Simulation summary

formula, symmetry, case, theory, remark, result
cubic SmHO, F-43m, -, r²SCAN, -, density 6.92 g/cm^3; energy relative to competing phases -41 meV per atom
Zn3BeSe4, P-43m, -, Boltzmann equation in r2SCAN, -, "r2SCAN BTE coherent share of κ_lat at 300 K 0.95 %; lattice thermal conductivity anisotropy ratio κ_max/κ_min at 300 K (BTE, r2SCAN) 1.00; worst-direction phonon thermal conductivity kph at 300 K (Boltzmann transport, r2SCAN) 15.96 W m⁻¹ K⁻¹; average phonon linewidth-to-frequency ratio at 300 K from the Boltzmann transport equation with r2SCAN 0.66 %; orientation-averaged phonon thermal conductivity at 300 K from r²SCAN Boltzmann transport calculations 15.96 W m⁻¹ K⁻¹; r²SCAN κl,avg at T = 300 K and grain size d = 20 nm 3.41 W m⁻¹ K⁻¹"
Ga2GeSe, I-42d, -, r²SCAN, -, density 5.086 g/cm^3; mean nearest-neighbour (NN) spacing 2.456 Å; a-axis lattice constant 5.729 Å; length of lattice vector c 11.58 Å; average of the 4 shortest interatomic distances from the Se site 2.563 Å
Ca8As5Se, I-4, -, r2SCAN+rVV10, -, average partial charge on calcium by Bader partitioning 1.40 e; average partial charge on arsenic by Bader partitioning -1.93 e; average partial charge on selenium by Bader partitioning -1.54 e
monoclinic CsNaPbS2, C2/m, -, r2SCAN+rVV10, -, formation energy relative to the convex hull 46 meV per atom; cohesive energy Ec 3.25 eV atom⁻¹; density 4.25 g/cm^3; formation energy E_f calculated with spin–orbit coupling (SOC) -0.979 eV atom⁻¹
monoclinic AgSnO(PO4), C2/c, "Sb at the Sn position, reservoirs: phases into which the host would decompose", r2SCAN with HSE06 band edges, -, formation energy in the +1 charge state with the Fermi level at the valence band maximum -1.10 eV; formation energy in the -1 charge state with the Fermi level at the valence band maximum 3.71 eV
rhombohedral In2Ga2AlP5, R3m, -, PBEsol, -, lowest zone-center optical phonon frequency (negative if imaginary) 42.42 1/cm
(110)-oriented tetragonal Cr3MnAl2 surface, P4mm, -, r²SCAN, "on (110), nearest to Cr", r2SCAN E_act for surface dissociation of H2 (gas-phase initial state) 0.046 eV
Rb2Li2TiSe4, P42/mcm, -, r2SCAN+rVV10, -, n(Rb 4p) per atom summed over filled states 6.0; Rb 4p-band center vs. VBM (occupied states) -10.76 eV; n(Ti 3d) per atom summed over filled states 2.7; Ti 3d-band center vs. VBM (occupied states) -1.91 eV; n(Se 4p) per atom summed over filled states 5.0; Se 4p-band center vs. VBM (occupied states) -1.74 eV
Pm-3m PrCd(100) on an I41/amd In2S3(001) substrate, -, -, r2SCAN+rVV10, this method failed a lab check: work of separation, interfacial work of separation 2.40 J/m²
monoclinic Fe4O5F3, Pc, -, r2SCAN+U, -, net spin moment 0.00 μ_B/atom
Y2Ir2O7, Fd-3m, -, HSE06, -, theoretical bandgap Eg for a single spin orientation 3.73 eV